Ni$_3$Ir [Pmm2, No. 25] by r2SCAN -> local magnetic moment on Ir 0.64 Bohr magnetons
In$_3$NP$_2$ [I$\bar{4}$m2, No. 119], $\mathrm{S_{P}}$ center, 1-in-10 replacement by r2SCAN -> cell length a 3.965 Å, c lattice constant 16.82 Å, average distance from the dopant site to its 4 nearest neighbors 2.598 Å, per-atom volume change ΔV/V$_0$ 0.527 %
La$_2$ZnSnO$_6$ [R$\bar{3}$, No. 148] by HSE06 -> calculated minimum direct band gap 4.81 eV, calculated electronic band gap E$_g$ with SOC included 4.80 eV, calculated direct band gap with SOC 4.80 eV
DyCuSb$_2$ [P4/nmm, No. 129] by r2SCAN -> average Bader volume of Dy 17.5 Å³, average Bader volume of Cu 14.9 Å³, average Bader volume of Sb 29.1 Å³